| crystal | space group | method | result |
|---|---|---|---|
| Ga2Ni8B | Immm | r²SCAN | V_zz at the Ga nucleus -1.89 ×10²¹ V/m²; asymmetry parameter of the electric field gradient at Ga 0.33; absolute value of the nuclear quadrupole coupling constant of gallium 7.80 MHz; frequency of the uppermost Ga NQR line 3.97 MHz; V_zz at the B nucleus 1.36 ×10²¹ V/m²; asymmetry parameter of the electric field gradient at B 0.19 |
| BiPbF5 | P1 | r²SCAN | V_zz at the Pb nucleus 6.37 ×10²¹ V/m²; asymmetry parameter of the electric field gradient at Pb 0.59; V_zz at the Bi nucleus -28.3 ×10²¹ V/m²; asymmetry parameter of the electric field gradient at Bi 0.77; absolute value of the nuclear quadrupole coupling constant of bismuth 288 MHz; frequency of the uppermost Bi NQR line 45.6 MHz |
| BaLa4Cu5O12 | P4/m | r²SCAN+U | V_zz at the Ba nucleus -2.23 ×10²¹ V/m²; asymmetry parameter of the electric field gradient at Ba 0.00; absolute value of the nuclear quadrupole coupling constant of barium 12.7 MHz; frequency of the uppermost Ba NQR line 6.37 MHz; V_zz at the La nucleus 14.3 ×10²¹ V/m²; asymmetry parameter of the electric field gradient at La 0.67 |
| Sc2Ba2As2O | I4/mmm | r²SCAN | V_zz at the O nucleus 0.59 ×10²¹ V/m²; asymmetry parameter of the electric field gradient at O 0.00; absolute value of the nuclear quadrupole coupling constant of oxygen 0.364 MHz; frequency of the uppermost O NQR line 0.109 MHz |
| C11H6ClO3P | P-1 | r²SCAN+rVV10 | V_zz at the P nucleus -16.3 ×10²¹ V/m²; asymmetry parameter of the electric field gradient at P 0.07; V_zz at the Cl nucleus 22.1 ×10²¹ V/m²; asymmetry parameter of the electric field gradient at Cl 0.06; absolute value of the nuclear quadrupole coupling constant of chlorine 43.7 MHz; frequency of the uppermost Cl NQR line 21.9 MHz |
| Ni3S | C2 | r²SCAN | V_zz at the S nucleus -2.25 ×10²¹ V/m²; asymmetry parameter of the electric field gradient at S 0.17; absolute value of the nuclear quadrupole coupling constant of sulfur 3.77 MHz; frequency of the uppermost S NQR line 1.89 MHz |
| Ag2ThP2 | P-3m1 | r²SCAN | V_zz at the Th nucleus 11.5 ×10²¹ V/m²; asymmetry parameter of the electric field gradient at Th 0.00; absolute value of the nuclear quadrupole coupling constant of thorium 866 MHz; frequency of the uppermost Th NQR line 260 MHz; V_zz at the Ag nucleus 0.86 ×10²¹ V/m²; asymmetry parameter of the electric field gradient at Ag 0.00 |
| Zn5Y6Si | Cmmm | r²SCAN | V_zz at the Si nucleus 0.60 ×10²¹ V/m²; asymmetry parameter of the electric field gradient at Si 0.31 |
| SrBeAsF | P4/nmm | r²SCAN | V_zz at the Sr nucleus -0.107 ×10²¹ V/m²; asymmetry parameter of the electric field gradient at Sr 0.00; absolute value of the nuclear quadrupole coupling constant of strontium 0.793 MHz; frequency of the uppermost Sr NQR line 0.132 MHz; V_zz at the Be nucleus -0.012 ×10²¹ V/m²; asymmetry parameter of the electric field gradient at Be 0.00 |
| Bi2PtFr2 | Cmcm | r²SCAN+rVV10 | V_zz at the Bi nucleus 54.5 ×10²¹ V/m²; asymmetry parameter of the electric field gradient at Bi 0.14; absolute value of the nuclear quadrupole coupling constant of bismuth 556 MHz; frequency of the uppermost Bi NQR line 92.5 MHz |
| Rh7Ru2Ni2 | P-1 | r²SCAN | V_zz at the Ni nucleus -1.26 ×10²¹ V/m²; asymmetry parameter of the electric field gradient at Ni 0.47; absolute value of the nuclear quadrupole coupling constant of nickel 4.95 MHz; frequency of the uppermost Ni NQR line 2.56 MHz; V_zz at the Ru nucleus 1.30 ×10²¹ V/m²; asymmetry parameter of the electric field gradient at Ru 0.65 |
| AmFr2Br4 | I4/mmm | r²SCAN+rVV10 | V_zz at the Fr nucleus -5.80 ×10²¹ V/m²; asymmetry parameter of the electric field gradient at Fr 0.00 |